First-principles data

At the r2SCAN level, IrNi3Sc2Si4 [P4mm, tetragonal] shows a cell volume (10 atoms) of 142.3 Å³.